Computed values

Q: What does PET-OMAD-S (machine-learned potential) give for Pb$_2$MoWO$_8$ (No. 82)?
A: The unit cell volume is 354.9 Å³ and the number of formula units Z is 2.

Q: What does r2SCAN give for Y$_2$Pd$_{12}$Ga$_7$ (No. 147)?
A: The cell volume is 347.1 Å³ and the number of formula units Z is 1.

Q: What does PBEsol give for LiCd$_2$GaO$_4$ (No. 121)?
A: The cell volume is 214.8 Å³ and the number of formula units Z is 2.

Q: What does SevenNet-0 (machine-learned potential) give for SrBi$_2$O$_6$ (No. 162)?
A: The cell volume V is 149.6 Å³ and the number of atoms in the cell is 9.

Task: estimate the r2SCAN+U result for β-CoSO$_4$.
Answer: cell volume V 274.3 Å³ and number of atoms in the cell 24

Q: What does MACE-MPA-0 (machine-learned potential) give for Ca$_2$SbTaO$_6$ (No. 87)?
A: The unit cell volume is 279.8 Å³ and the number of atoms in the cell is 20.

Q: What does CHGNet 0.3.0 (machine-learned potential) give for cubic TiS2 (Fd-3m)?
A: The unit-cell volume is 951.9 Å³ and the number of atoms in the cell is 48.

Task: estimate the r2SCAN result for GaAl$_4$As$_2$N$_3$ (No. 5).
Answer: unit-cell volume 289.3 Å³, number of formula units Z 2 and volume per atom 14.47 Å³

Q: What does PBEsol give for La$_3$TiO$_6$ (No. 189)?
A: The volume of the unit cell is 198.0 Å³ and the number of atoms in the cell is 10.

Task: estimate the WC result for chalcopyrite CuAlS$_2$.
Answer: volume of the conventional unit cell (Z = 4) 290.9 Å³

Task: estimate the PBEsol result for SrThSc2Si2 (I4mm).
Answer: unit cell volume (Z = 2) 291.7 Å³

Task: estimate the SCAN result for SiC (No. 194).
Answer: unit-cell volume (Z = 2) 33.15 Å³

Task: estimate the r2SCAN result for D022 TaPd$_3$ (No. 139).
Answer: unit cell volume (Z = 2) 121.4 Å³

Q: What does HSE06 give for Ag2AsS3 (Imm2) (remark: doubtful: it relaxed to a cell whose proportions differ from the given one's by over 8%)?
A: The unit cell volume (Z = 2) is 276.8 Å³.

Q: What does r2SCAN give for Hg$_2$SeTe (No. 121)?
A: The volume of the conventional unit cell is 1040 Å³, the number of atoms in the cell is 32 and the volume per atom is 32.50 Å³.

Q: What does r2SCAN+rVV10 give for InAs$_3$O$_9$ (No. 166)?
A: The volume of the conventional unit cell (hexagonal axes) is 844.7 Å³ and the number of atoms in the cell is 78.